Simulation summary

According to HSE06 + SOC, AgCa2ScTe4 [P2/m] has a undoped Seebeck coefficient (best conducting, 600 K) of 40 μV/K, a undoped Seebeck coefficient (best conducting, 900 K) of -25 μV/K, a undoped Seebeck coefficient (second, 600 K) of -314 μV/K, a undoped Seebeck coefficient (second, 900 K) of -235 μV/K, a undoped Seebeck coefficient (third, 600 K) of 619 μV/K and a undoped Seebeck coefficient (third, 900 K) of 469 μV/K.
At the HSE06 + SOC level, AsRhS4 [C2/m] shows a undoped Seebeck coefficient (900 K) of 72 μV/K.
According to r2SCAN + SOC, AgSScSe [R3m] has a undoped Seebeck coefficient (a, 900 K) of -4 μV/K and a undoped Seebeck coefficient (c, 900 K) of 140 μV/K.
At the HSE06 + SOC level, As4CdGe2Zn [I-4] shows a undoped Seebeck coefficient (a, 600 K) of -433 μV/K, a undoped Seebeck coefficient (a, 900 K) of -282 μV/K, a undoped Seebeck coefficient (c, 600 K) of -423 μV/K and a undoped Seebeck coefficient (c, 900 K) of -270 μV/K.
At the r2SCAN + SOC level, Ba4OP2 [Cmce] (remark: The undoped crystal's own electrons and holes change the coefficient by 10 μV/K or more up to 10¹⁸ per cm³ at 900 K, and the second set's often at heavier doping and lower temperature too. Those values hang on the gap, and on giving electrons and holes the same relaxation time. r2SCAN usually makes a gap too narrow. HSE06 gives these bands a gap of 1.58 eV) shows a undoped Seebeck coefficient (a, 900 K) of -503 μV/K and a undoped Seebeck coefficient (c, 900 K) of -475 μV/K.
According to r2SCAN + SOC, Sr5P4 [Cmce] (remark: The undoped crystal's own electrons and holes change the coefficient by 10 μV/K or more up to 10¹⁸ per cm³ at 900 K, and the second set's often at heavier doping and lower temperature too. Those values hang on the gap, and on giving electrons and holes the same relaxation time. r2SCAN usually makes a gap too narrow. HSE06 gives these bands a gap of 1.49 eV) has a undoped Seebeck coefficient (a, 600 K) of -130 μV/K, a undoped Seebeck coefficient (a, 900 K) of 134 μV/K, a undoped Seebeck coefficient (b, 600 K) of -62 μV/K, a undoped Seebeck coefficient (b, 900 K) of -101 μV/K, a undoped Seebeck coefficient (c, 600 K) of 162 μV/K and a undoped Seebeck coefficient (c, 900 K) of 71 μV/K.
At the r2SCAN + SOC level, ottemannite ditin trisulfide [Pnma] (remark: The undoped crystal's own electrons and holes change the coefficient by 10 μV/K or more up to 10¹⁹ per cm³ at 900 K, and the second set's often at heavier doping and lower temperature too. Those values hang on the gap, and on giving electrons and holes the same relaxation time. r2SCAN usually makes a gap too narrow. HSE06 gives these bands a gap of 1.23 eV) shows a undoped Seebeck coefficient (a, 600 K) of 424 μV/K, a undoped Seebeck coefficient (a, 900 K) of 292 μV/K, a undoped Seebeck coefficient (b, 600 K) of -295 μV/K, a undoped Seebeck coefficient (b, 900 K) of -200 μV/K, a undoped Seebeck coefficient (c, 600 K) of -636 μV/K and a undoped Seebeck coefficient (c, 900 K) of -471 μV/K.
According to r2SCAN + SOC, As4BeMgSi2 [I-4] has a undoped Seebeck coefficient (900 K) of -199 μV/K.
At the r2SCAN + SOC level, WC-type molybdenum monocarbide (remark: The undoped crystal's own electrons and holes change the coefficient by 10 μV/K or more up to 10²¹ per cm³ at 300 K, up to 10²¹ at 600 K and up to 10²¹ at 900 K, and the second set's often at heavier doping and lower temperature too. Those values hang on the overlap, and on giving electrons and holes the same relaxation time. r2SCAN can close a real gap. HSE06 gives these bands no gap) shows a undoped Seebeck coefficient (300 K) of 6 μV/K, a undoped Seebeck coefficient (600 K) of 11 μV/K and a undoped Seebeck coefficient (900 K) of 17 μV/K.
According to r2SCAN + SOC, N3YZn3 [P63/mmc] (remark: The undoped crystal's own electrons and holes change the coefficient by 10 μV/K or more up to 10¹⁸ per cm³ at 900 K, and the second set's often at heavier doping and lower temperature too. Those values hang on the gap, and on giving electrons and holes the same relaxation time. r2SCAN usually makes a gap too narrow. HSE06 gives these bands a gap of 1.84 eV) has a undoped Seebeck coefficient (600 K) of -530 μV/K and a undoped Seebeck coefficient (900 K) of -345 μV/K.
According to r2SCAN + SOC, BaSn2Sr3 [Pmc21] (remark: The undoped crystal's own electrons and holes change the coefficient by 10 μV/K or more up to 10¹⁹ per cm³ at 600 K and up to 10²⁰ at 900 K, and the second set's often at heavier doping and lower temperature too. Those values, of which some even have their sign reversed, hang on the gap, and on giving electrons and holes the same relaxation time. r2SCAN usually makes a gap too narrow) has a undoped Seebeck coefficient (a, 300 K) of -320 μV/K, a undoped Seebeck coefficient (a, 600 K) of -239 μV/K, a undoped Seebeck coefficient (a, 900 K) of -202 μV/K, a undoped Seebeck coefficient (b, 300 K) of -653 μV/K, a undoped Seebeck coefficient (b, 600 K) of -404 μV/K and a undoped Seebeck coefficient (b, 900 K) of -310 μV/K.
According to r2SCAN + SOC, Se4SnSr3 [Pmm2] (remark: The undoped crystal's own electrons and holes change the coefficient by 10 μV/K or more up to 10¹⁸ per cm³ at 900 K, and the second set's often at heavier doping and lower temperature too. Those values hang on the gap, and on giving electrons and holes the same relaxation time. r2SCAN usually makes a gap too narrow. HSE06 gives these bands a gap of 0.98 eV) has a undoped Seebeck coefficient (a, 600 K) of -108 μV/K, a undoped Seebeck coefficient (a, 900 K) of -76 μV/K, a undoped Seebeck coefficient (c, 600 K) of -54 μV/K and a undoped Seebeck coefficient (c, 900 K) of -36 μV/K.
According to r2SCAN + SOC, α-yttrium sulfofluoride [P4/nmm] has a undoped Seebeck coefficient (a, 900 K) of -494 μV/K and a undoped Seebeck coefficient (c, 900 K) of -712 μV/K.
According to r2SCAN + SOC, silver metasilicate [P212121] (remark: The undoped crystal's own electrons and holes change the coefficient by 10 μV/K or more up to 10¹⁹ per cm³ at 900 K, and the second set's often at heavier doping and lower temperature too. Those values, of which some even have their sign reversed, hang on the gap, and on giving electrons and holes the same relaxation time. r2SCAN usually makes a gap too narrow. HSE06 gives these bands a gap of 2.00 eV) has a undoped Seebeck coefficient (600 K) of -689 μV/K and a undoped Seebeck coefficient (900 K) of -513 μV/K.
At the r2SCAN + SOC level, AlGaSb2 [R3m] (remark: The undoped crystal's own electrons and holes change the coefficient by 10 μV/K or more up to 10¹⁸ per cm³ at 600 K and up to 10¹⁹ at 900 K, and the second set's often at heavier doping and lower temperature too. Those values hang on the gap, and on giving electrons and holes the same relaxation time. r2SCAN usually makes a gap too narrow. HSE06 gives these bands a gap of 0.81 eV) shows a undoped Seebeck coefficient (300 K) of -545 μV/K, a undoped Seebeck coefficient (600 K) of -267 μV/K and a undoped Seebeck coefficient (900 K) of -184 μV/K.
According to HSE06 + SOC, AuPS4 [P-1] has a undoped Seebeck coefficient (best conducting, 900 K) of -424 μV/K, a undoped Seebeck coefficient (second, 900 K) of -164 μV/K and a undoped Seebeck coefficient (third, 900 K) of 784 μV/K.
At the HSE06 + SOC level, Cl2Ge3La3 [C2/m] shows a undoped Seebeck coefficient (best conducting, 300 K) of -12 μV/K, a undoped Seebeck coefficient (best conducting, 600 K) of -21 μV/K, a undoped Seebeck coefficient (best conducting, 900 K) of -31 μV/K, a undoped Seebeck coefficient (second, 300 K) of 8 μV/K, a undoped Seebeck coefficient (second, 600 K) of 5 μV/K and a undoped Seebeck coefficient (second, 900 K) of -9 μV/K.
According to HSE06 + SOC, BaCu4S3 [Cmcm] has a undoped Seebeck coefficient (a, 600 K) of 390 μV/K, a undoped Seebeck coefficient (a, 900 K) of 290 μV/K, a undoped Seebeck coefficient (b, 600 K) of -437 μV/K, a undoped Seebeck coefficient (b, 900 K) of -332 μV/K, a undoped Seebeck coefficient (c, 600 K) of -608 μV/K and a undoped Seebeck coefficient (c, 900 K) of -446 μV/K.
According to HSE06 + SOC, chalcopyrite CdSb2Si has a undoped Seebeck coefficient (a, 600 K) of -371 μV/K, a undoped Seebeck coefficient (a, 900 K) of -232 μV/K, a undoped Seebeck coefficient (c, 600 K) of -283 μV/K and a undoped Seebeck coefficient (c, 900 K) of -187 μV/K.
According to HSE06 + SOC, SrLaAsTe [R3m] has a undoped Seebeck coefficient (600 K) of -237 μV/K and a undoped Seebeck coefficient (900 K) of -210 μV/K.
According to r2SCAN + SOC, BaInGeF [P4/nmm] (remark: The undoped crystal's own electrons and holes change the coefficient by 10 μV/K or more up to 10²⁰ per cm³ at 300 K, up to 10²¹ at 600 K and up to 10²¹ at 900 K, and the second set's often at heavier doping and lower temperature too. Those values, of which some even have their sign reversed, hang on the overlap, and on giving electrons and holes the same relaxation time. r2SCAN can close a real gap. HSE06 gives these bands no gap) has a undoped Seebeck coefficient (600 K) of 7 μV/K and a undoped Seebeck coefficient (900 K) of 14 μV/K.
At the r2SCAN + SOC level, Cu2HgSeSiTe3 [Cm] (remark: The undoped crystal's own electrons and holes change the coefficient by 10 μV/K or more up to 10¹⁸ per cm³ at 300 K, up to 10¹⁹ at 600 K and up to 10²⁰ at 900 K, and the second set's often at heavier doping and lower temperature too. Those values, of which some even have their sign reversed, hang on the gap, and on giving electrons and holes the same relaxation time. r2SCAN usually makes a gap too narrow. HSE06 gives these bands a gap of 0.59 eV) shows a undoped Seebeck coefficient (third, 300 K) of -97 μV/K, a undoped Seebeck coefficient (third, 600 K) of -43 μV/K and a undoped Seebeck coefficient (third, 900 K) of -23 μV/K.
According to r2SCAN + SOC, GeN2Sr2 [Cmce] (remark: The undoped crystal's own electrons and holes change the coefficient by 10 μV/K or more up to 10²⁰ per cm³ at 300 K, up to 10²⁰ at 600 K and up to 10²⁰ at 900 K, and the second set's often at heavier doping and lower temperature too. Those values, of which some even have their sign reversed, hang on the overlap, and on giving electrons and holes the same relaxation time. r2SCAN can close a real gap. HSE06 gives these bands a gap of 0.01 eV) has a undoped Seebeck coefficient (c, 600 K) of -11 μV/K and a undoped Seebeck coefficient (c, 900 K) of -10 μV/K.
At the r2SCAN + SOC level, As4Ca3In2 [Pnnm] (remark: The undoped crystal's own electrons and holes change the coefficient by 10 μV/K or more up to 10¹⁸ per cm³ at 900 K, and the second set's often at heavier doping and lower temperature too. Those values hang on the gap, and on giving electrons and holes the same relaxation time. r2SCAN usually makes a gap too narrow. HSE06 gives these bands a gap of 0.82 eV) shows a undoped Seebeck coefficient (a, 600 K) of 19 μV/K, a undoped Seebeck coefficient (a, 900 K) of 126 μV/K, a undoped Seebeck coefficient (b, 300 K) of -616 μV/K and a undoped Seebeck coefficient (b, 600 K) of -222 μV/K.